Simulation summary

tetragonal ZrAgSn₂ (P4/nmm) by r2SCAN meta-GGA → ħω_p 4.07 eV, square root of the mean-square Fermi velocity 5.39 ×10⁵ m/s, resistivity–mean free path product (ρλ) 17.1 ×10⁻¹⁶ Ω m², lowest free-carrier plasma energy 3.39 eV, ħω_p (max) 4.37 eV, ρλ product along the best axis 15.3 ×10⁻¹⁶ Ω m²
hexagonal GdCuO₂ (P6₃/mmc), -1% (0001) biaxial strain by MACE-MPA-0 (machine-learned potential) → atomic volume 16.2 Å³/atom
monoclinic LaCu₂O₄ (C2/c) by Boltzmann equation in the hybrid HSE06 → relative coherence contribution to the lattice thermal conductivity at 300 K (BTE, HSE06) 2.53 %, average phonon linewidth-to-frequency ratio at 300 K from the Boltzmann transport equation with HSE06 1.25 %
triclinic Ir₄Pt₄Cu₅Ni (P1) by HSE06 hybrid DFT (remark: doubtful: it includes the strain energy of another functional's geometry) → ΔE_mix vs. C2/m Ir₂Pt₂Cu₃ and C2/m Ir₂Pt₂Ni₃ 41.92 meV/atom
P4₂/mnm MoO₂(101)/Cmcm Ta₃N₅(110) interface by r2SCAN+rVV10 → shortest interatomic distance across the interface 1.99 Å, interface dipole -0.68 eV
cubic perovskite SrNbO₃ (Pm3̄m) by r2SCAN meta-GGA → stiffness coefficient c11 376 GPa, stiffness coefficient c12 97.5 GPa, stiffness coefficient c44 66.7 GPa
Hg2As3Br (C2/c) by r2SCAN+rVV10 shifted to the HSE06 gap → calculated excess of the optical onset over the energy gap 0.38 eV, direct absorption onset at α = 10 μm⁻¹ 2.03 eV, direct absorption coefficient at 589 nm 18 per μm, maximum theoretical PV efficiency for a 0.5-micrometer-thick absorber (direct absorption only) 19.5 %
K5Eu2Si4O13F (P21/m) by HSE06 hybrid DFT → calculated band gap 3.35 eV